DFT results

r²SCAN gives Ba2SrCaTe4 [P2/m] a volume of the conventional unit cell (8 atoms) of 315.7 Å³.